DFT results

When Ag_i in defect chalcopyrite In2HgTe4 is calculated with r²SCAN+rVV10, the volume occupied by a single inserted Ag atom is 35.0 Å³ and the ΔM_tot of the cell on adding one Ag atom is 0.00 Bohr magnetons.